Within PBEsol, orthorhombic Ca$_2$Pt$_5$AuAl$_4$ in No. 65 (+0.75% uniaxial strain along [001]) is found to have a maximum first-shell bond length around gold of 2.784 Å and an average lateral strain of -0.231 %.

NiAuIn in Imma (+1.6% uniaxial strain along [010]) was studied in r2SCAN, where its maximum first-shell bond length around gold equals 3.376 Å and its average lateral strain equals -0.539 %.